Computed values

We ran r2SCAN+U on FeClO2 in P2/c and found that its effective hole mass parallel to b is 0.61 mₑ, its effective hole mass along a direction 3° from the a axis is 1.9 mₑ and its effective mass of holes at 3° to the ab-plane normal is 3.2 mₑ.
When LaSCl in P21/c is calculated with r2SCAN+rVV10, the effective hole mass along the crystallographic c axis is 0.56 mₑ and the effective hole mass parallel to b is 1.8 mₑ.
We ran r2SCAN+U+rVV10 on KNa2VBr6 in R3 and found that its valence-band hole effective mass within the ab plane is 5.2 mₑ and its effective hole mass along the crystallographic c axis is 21 mₑ.
When Sr2PI in R-3m is calculated with r2SCAN+rVV10, the valence-band hole effective mass within the ab plane is 2.7 mₑ and the effective hole mass along the crystallographic c axis is 4.5 mₑ.